First-principles data

r2SCAN+rVV10 run on rhombohedral Rb4UNp3S8 (No. 166) finished: formation energy = -1.89 eV per atom
DFT-r2SCAN run on La0.262Y0.738OF (No. 129), random solid solution finished: formation energy = -4.17 eV per atom
DFT-r2SCAN run on orthorhombic ZnAlAsSe (No. 25) finished: formation energy = -0.70 eV per atom
optB88-vdW run on hexagonal CaAu2In (No. 194) (remark: doubtful: it includes the strain energy of another functional's geometry) finished: formation energy = -0.66 eV per atom
DFT-r2SCAN run on hexagonal SrAlSi (No. 187) finished: formation energy = -0.46 eV per atom
DFT-r2SCAN run on monoclinic Rb4K2AsP (No. 12) finished: formation energy = -0.38 eV per atom
r2SCAN+rVV10 run on tetragonal Rb3Ca2Cl7 (No. 139) finished: formation energy = -2.57 eV per atom
DFT-r2SCAN run on cubanite (CuFe2S3) (No. 62) finished: formation energy = -0.56 eV per atom
DFT-PBEsol run on monoclinic KCu3O2 (No. 3) finished: formation energy = -0.60 eV per atom
DFT-PBEsol run on hexagonal HoPtIn (No. 189) finished: formation energy = -1.02 eV per atom
r2SCAN+U+rVV10 run on K2AgVCl6 (I4/m) finished: formation energy = -1.65 eV per atom
r2SCAN+rVV10 run on triclinic In2TeSe4 (No. 2) finished: formation energy = -0.43 eV per atom
DFT-HSE06 run on Hf3Bi2Sb (Cmcm) (remark: doubtful: it includes the strain energy of another functional's geometry) finished: formation energy = -0.44 eV per atom
DFT-r2SCAN run on Ni2PdPt (P4/mmm) finished: formation energy = -0.05 eV per atom
r2SCAN+U run on huntite-type CeFe3(BO3)4 finished: formation energy = -2.50 eV per atom
DFT (LDA) run on tetragonal Ga2S2Te (No. 109) finished: formation energy = -0.61 eV per atom